Simulation summary

Calculations on Ca₃Nb₂O₈ (space group No. 12) with r²SCAN+D3(BJ)-ATM yield an average ε_∞ of 3.310 and a zero-frequency electronic refractive index (directional average) of 1.819.